| Crystal | Space group | Case | measured | Theory | Remark | Result |
|---|---|---|---|---|---|---|
| LaY5Au4 | P4/mmm | - | - | r²SCAN | - | rigidity modulus 29.9 GPa; Young's modulus E 77.4 GPa; Poisson's ratio ν 0.29; crystal density 8.87 g/cm3; hydrostatic bulk modulus 62.1 GPa; Ranganathan–Ostoja-Starzewski anisotropy index 0.06 |
| C10H6Cu2N4 | C2/c | - | - | r2SCAN+rVV10 shifted to the HSE06 gap | - | refractive index n along [100] at λ = 589 nm 1.72; index of refraction at 589 nm for light polarized perpendicular to the ab-plane 2.10; refractive index n_b at 589 nm 2.29 |
| LuTaAs2 | P6_3/mmc | - | - | HISS | - | lowest q = 0 optical phonon frequency ν_opt (minus sign if imaginary) 66.42 1/cm |
| Sc2MgRh | Immm | - | - | r²SCAN | - | σ_abs/V for a small spherical nanoparticle in water at λ = 400–700 nm 16 μm²/μm³; σ_abs/V for a small spherical nanoparticle in water at λ = 700–1350 nm 6.7 μm²/μm³ |
| Pd4Cu7Au | P-3m1 | - | - | r²SCAN | - | reflectance at 450 nm 54 %; reflectance at 550 nm 62 %; reflectance at 633 nm 66 %; reflectance at 650 nm 66 % |
| CaAg2Al5 | Immm | - | - | r²SCAN | - | interband contribution to ε_2 at 0.5 eV 29; interband contribution to ε_2 at 0.75 eV 23; interband contribution to ε_2 at 1 eV 20; interband contribution to ε_2 at 1.25 eV 23; interband contribution to ε_2 at 1.5 eV 31; interband contribution to ε_2 at 2 eV 31 |
| Y2SbSe | Pmmn | - | - | r2SCAN+rVV10 | - | unscreened Drude plasma frequency ħω_p 4.31 eV; minimum Drude plasma frequency over polarization directions 3.80 eV; lowest volume plasmon energy E_p 15.54 eV; total solar absorptance of an opaque surface 57 %; visible transmittance T_vis at a film thickness of 10 nm 55 %; energy width ΔE of the hyperbolic window 0.00 eV |
| LaTeO3F | P-1 | - | - | HSE06+BSE | doubtful | binding energy of the lowest Q = 0 exciton 1.255 eV; lowest dipole-allowed exciton energy 3.866 eV; BSE refractive index at 589 nm 1.912 |
| Pt5As2 | C2/c | - | - | r²SCAN | - | electric field gradient (EFG) V_zz at arsenic nuclei 4.74 ×10²¹ V/m²; (V_xx − V_yy)/V_zz at the As site 0.78; abs(C_Q) for As 35.6 MHz; highest nuclear quadrupole resonance frequency of arsenic 19.5 MHz |
| AlBN2 | R3m | uniaxially strained by +0.75% along [0001] | - | PET-OMat-S (machine-learned potential) | - | strain energy 0.919 meV/atom; uniaxial normal stress (compression negative) 4.826 GPa |
| monoclinic La2SiO5 | - | interstitial Si (Si_i) | - | r2SCAN with HSE06 band edges | further charges may be stable | full width at half maximum of the emission band at 300 K for hole capture at charge 0 0.60 eV |
| ErCuS2 | Pnma | substitutional Sm on the Er site (Sm_Er), growth conditions giving the lowest defect formation energy | - | r2SCAN with HSE06 band edges | - | E_form at the VBM (q = 0) 0.22 eV; E_form at the VBM (q = -1) 3.21 eV; E_form at the VBM (q = -2) 6.20 eV |
| Rb3Mg2SnCl9 | P-3m1 | - | - | r2SCAN+rVV10 | - | number of electrons in occupied 4p states per Rb atom 6.0; occupied Rb 4p band centre relative to the VBM -10.07 eV; number of electrons in occupied 5s states per Sn atom 1.9; occupied Sn 5s band centre relative to the VBM -4.27 eV; number of electrons in occupied 5p states per Sn atom 1.3; number of electrons in occupied 3p states per Cl atom 5.7 |
| Zr2AlSi2 | C2/c | - | - | r²SCAN | - | minimum distance between any two atoms 2.399 Å |
| Er3CuGeS7 | P6_3 | - | density 6.0248 g/cm³ (hexagonal, calculated from X-ray cell) | r²SCAN | - | rigidity modulus 33.9 GPa; Young's modulus E 87.2 GPa; Poisson's ratio ν 0.29; crystal density 5.96 g/cm3; hydrostatic bulk modulus 64.4 GPa; Ranganathan–Ostoja-Starzewski anisotropy index 1.3 |
| Cs2HfF6 | P-3m1 | substitutional Cl on the F site (Cl_F) | - | r2SCAN with HSE06 band edges | further charges may be stable | zero-phonon energy for electron capture at a centre of charge +1 7.69 eV; relaxation energy for electron capture in charge state +1 2.75 eV; luminescence peak if a centre of charge +1 captures an electron radiatively 4.94 eV; emission FWHM at 300 K for electron capture in charge state +1 0.93 eV |
| NaNiNpS3 | Cmcm | - | - | r²SCAN | - | formation energy per atom -1.41 eV per atom |
| PbSiGe2 | Pmm2 | - | - | r²SCAN | metallic, and in good metals electrons carry most of the heat; the lattice part leaves out scattering by electrons, so may be too high | lowest q = 0 optical phonon frequency ν_opt (minus sign if imaginary) 57.06 1/cm; average lattice thermal conductivity at 300 K 25.63 W/mK; direction-averaged lattice contribution to the thermal conductivity at 300 K with every element isotopically pure 27.22 W/mK |
| CaAuScSe3 | P21/m | - | - | r2SCAN with spin–orbit coupling | The undoped crystal's own electrons and holes change the coefficient by 10 μV/K or more up to 10¹⁹ per cm³ at 300 K, up to 10²⁰ at 600 K and up to 10²⁰ at 900 K, and the second set's often at heavier doping and lower temperature too. Those values hang on the gap, and on giving electrons and holes the same relaxation time. r2SCAN usually makes a gap too narrow. HSE06 gives these bands a gap of 0.18 eV | thermopower S (undoped, T = 300 K) 30 μV/K; thermopower S (undoped, T = 600 K) 16 μV/K; thermopower S (undoped, T = 900 K) 4 μV/K |
| Sn(O0.869S0.131)2 | P4_2/mnm | random solid solution | - | HSE | - | computed band gap with SOC 1.19 eV |
| CuMnTe2 | P-4m2 | Cd substituting for Mn, 10% Cd | - | PBEsol+DMFT | - | maximum long-time d-shell magnetic moment in the paramagnetic phase 4.105 μ_B; largest equal-time local magnetic moment of any d shell 4.186 μ_B |
| Nb4PdIn | Cmmm | - | - | r²SCAN | - | elastic modulus c44 56.6 GPa; elastic modulus c55 45.6 GPa; elastic modulus c66 79.3 GPa |
| GaO | Pbca | - | - | DD-r2SCANH with spin-orbit coupling | - | computed E_gap 4.08 eV |
| Ag2GaBS4 | I-4 | - | - | GGA-PBEsol | - | m_e* 0.19 m₀ |
| Sc12C5N | C2/m | - | - | r²SCAN | - | number of electrons in occupied 3d states per Sc atom 1.7; normalized first moment of the occupied Sc 3d projected density of states about E_F -1.92 eV; number of electrons in occupied 2p states per C atom 3.5; normalized first moment of the occupied C 2p projected density of states about E_F -2.38 eV; number of electrons in occupied 2p states per N atom 4.3; normalized first moment of the occupied N 2p projected density of states about E_F -3.94 eV |
| Cd3HgS2Se2 | P3m1 | - | - | DD-RSH-CAM | - | computed E_gap 1.32 eV |
| Lu3TaO7 | P-1 | - | - | r²SCAN | - | number of electrons in occupied 5d states per Lu atom 1.2; occupied Lu 5d band centre relative to the VBM -2.89 eV; number of electrons in occupied 4f states per Lu atom 14; occupied Lu 4f band centre relative to the VBM -1.92 eV; number of electrons in occupied 5d states per Ta atom 2.3; occupied Ta 5d band centre relative to the VBM -4.28 eV |
| C10H9N3O2S | P-1 | - | - | r2SCAN+rVV10 | - | average QTAIM charge of C 0.24 e; average QTAIM charge of H 0.14 e; average QTAIM charge of O -1.39 e; average QTAIM charge of N -1.36 e; average QTAIM charge of S 3.19 e |
| Y5Ga2B8 | P4/mbm | - | - | r²SCAN | - | rigidity modulus 84.7 GPa; Young's modulus E 205 GPa; Poisson's ratio ν 0.21; crystal density 5.13 g/cm3; hydrostatic bulk modulus 117 GPa; Ranganathan–Ostoja-Starzewski anisotropy index 0.14 |
| CuSc6S4 | Cmcm | - | - | r²SCAN | - | ħω_p 2.49 eV; r.m.s. Fermi speed 2.96 ×10⁵ m/s; bulk resistivity × electron mean free path 25.6 ×10⁻¹⁶ Ω m²; min. plasma freq. 1.88 eV; ħω_p (max) 2.99 eV; ρλ product along the best axis 18.9 ×10⁻¹⁶ Ω m² |
| NdPtSn | Pnma | - | - | r²SCAN | - | ⟨V_Bader⟩(Nd) 20.0 Å3; ⟨V_Bader⟩(Pt) 27.3 Å3; ⟨V_Bader⟩(Sn) 22.3 Å3 |
| Cu2ZnGeTe4 | I-42m | substitutional In on the Ge site (In_Ge), 1-in-4 replacement | - | BEEF-vdW | doubtful: it includes the strain energy of another functional's geometry | substitutional energy -0.60 eV |